First-principles data

Sn4SeS3 (Pmn21) | r²SCAN+rVV10 | energy above hull 65 meV/atom | cohesive energy 3.67 eV/atom | density 5.04 g/cm³ | formation energy with spin-orbit coupling -0.436 eV/atom
C7H8Br2Pd (Pnma, No. 62) | r²SCAN+rVV10 | energy above hull 177 meV/atom | cohesive energy 4.48 eV/atom | density 2.90 g/cm³
K3(O2)2Cl (Immm, No. 71) | r²SCAN | energy above hull 39 meV/atom | cohesive energy 3.13 eV/atom | density 2.13 g/cm³
KCrSn2Cl8 (P-1, No. 2) | r²SCAN+U+rVV10 | energy above hull 34 meV/atom | density 3.21 g/cm³ | formation energy with spin-orbit coupling -1.400 eV/atom
Cs2ReClF5 (I4mm) | r²SCAN | energy above hull 25 meV/atom | cohesive energy 4.20 eV/atom | density 4.75 g/cm³ | formation energy with spin-orbit coupling -2.574 eV/atom
Cu2PdCl4 (I4/m, No. 87) | r²SCAN | energy above hull 38 meV/atom | cohesive energy 3.06 eV/atom | density 3.92 g/cm³
Cs4FeSbCl12 (P4/mmm, No. 123) | r²SCAN+U+rVV10 | energy above hull 0.0 meV/atom | density 3.54 g/cm³ | formation energy with spin-orbit coupling -1.641 eV/atom
KLiHg2I6 (R-3) | r²SCAN+rVV10 | energy above hull 41 meV/atom | cohesive energy 2.05 eV/atom | density 5.05 g/cm³ | formation energy with spin-orbit coupling -0.766 eV/atom
C12H10F3N3O (P-1, No. 2) | r²SCAN+rVV10 | energy above hull 321 meV/atom | cohesive energy 4.98 eV/atom | density 1.58 g/cm³
CsCdFe2Cl8 (P-1, No. 2) | r²SCAN+U+rVV10 | energy above hull 58 meV/atom | density 3.31 g/cm³
Ba3MgGe2 (Ibam) | r²SCAN | energy above hull 74 meV/atom | cohesive energy 3.16 eV/atom | density 4.57 g/cm³
CuMg30NiO32 (P4/mmm, No. 123) | r²SCAN+U | energy above hull 7 meV/atom | density 3.81 g/cm³
LiAlB14 (Imma) | r²SCAN | energy above hull 0.0 meV/atom | cohesive energy 5.93 eV/atom | density 2.51 g/cm³; vs lab value: density 2.46 g/cm³ (orthorhombic, 300 K)
AgBO2 (silver metaborate) (C2/c, No. 15) | r²SCAN+rVV10 | energy above hull 87 meV/atom | cohesive energy 5.42 eV/atom | density 5.24 g/cm³
Tl5GaCl8 (F-43m, No. 216) | r²SCAN+rVV10 | energy above hull 70 meV/atom | cohesive energy 3.03 eV/atom | density 4.72 g/cm³ | formation energy with spin-orbit coupling -1.166 eV/atom
CsRbSeS (P3m1, No. 156) | r²SCAN+rVV10 | energy above hull 28 meV/atom | cohesive energy 2.96 eV/atom | density 3.57 g/cm³
CNGS (CNGS) | r²SCAN | energy above hull 10 meV/atom | cohesive energy 5.93 eV/atom | density 4.13 g/cm³; vs lab value: density 4.15 g/cm³ (langasite type, single crystal, 298 K)
SrGdAuTe2Se (Cmcm, No. 63) | r²SCAN+rVV10 | energy above hull 54 meV/atom | cohesive energy 4.43 eV/atom | density 7.56 g/cm³ | formation energy with spin-orbit coupling -1.463 eV/atom
Cs3TiS3 (P2_1/c, No. 14) | r²SCAN+rVV10 | energy above hull 0.0 meV/atom | cohesive energy 3.90 eV/atom | density 3.80 g/cm³
Li4Tb3BiS8 (R-3m, No. 166) | r²SCAN (remark: 4f levels left out) | energy above hull 2 meV/atom | density 4.83 g/cm³ | formation energy with spin-orbit coupling -1.776 eV/atom
TlPuSn2Cl8 (P-1, No. 2) | r²SCAN+rVV10 | energy above hull 71 meV/atom | cohesive energy 3.55 eV/atom | density 4.41 g/cm³ | formation energy with spin-orbit coupling -1.563 eV/atom
Li2MgPaTe4 (P2/m) | r²SCAN+rVV10 | energy above hull 24 meV/atom | cohesive energy 3.81 eV/atom | density 5.89 g/cm³ | formation energy with spin-orbit coupling -1.065 eV/atom
Sr2BiGaO6 (P21/c) | r²SCAN | energy above hull 16 meV/atom | cohesive energy 4.77 eV/atom | density 7.00 g/cm³ | formation energy with spin-orbit coupling -2.143 eV/atom
Fe(HF2)F2 (C2/c) | r²SCAN+U+rVV10 | energy above hull 76 meV/atom | density 3.47 g/cm³
BaMgSiO4 (P63) | r²SCAN | energy above hull 22 meV/atom | cohesive energy 5.99 eV/atom | density 4.00 g/cm³
Cu2TiS3 (P21/m) | r²SCAN+rVV10 | energy above hull 80 meV/atom | cohesive energy 4.58 eV/atom | density 4.20 g/cm³
C14H18Cl2N6O6Pd (P-1, No. 2) | r²SCAN+rVV10 | energy above hull 443 meV/atom | cohesive energy 4.47 eV/atom | density 1.90 g/cm³
NaCdCrCl6 (P-31c, No. 163) | r²SCAN+U+rVV10 | energy above hull 12 meV/atom | density 3.15 g/cm³
CsKHgCl4 (P2_1/m, No. 11) | r²SCAN+rVV10 | energy above hull 37 meV/atom | cohesive energy 2.79 eV/atom | density 3.74 g/cm³ | formation energy with spin-orbit coupling -1.690 eV/atom
TlF5 (Cm, No. 8) | r²SCAN+rVV10 | energy above hull 87 meV/atom | cohesive energy 2.45 eV/atom | density 6.07 g/cm³ | formation energy with spin-orbit coupling -1.298 eV/atom
Ca2HoSbO6 (R3, No. 146) | r²SCAN (remark: 4f levels left out) | energy above hull 0.0 meV/atom | density 5.75 g/cm³ | formation energy with spin-orbit coupling -2.937 eV/atom
C18H6Br2Cl6N (P-1) | r²SCAN+rVV10 | energy above hull 283 meV/atom | cohesive energy 5.06 eV/atom | density 2.07 g/cm³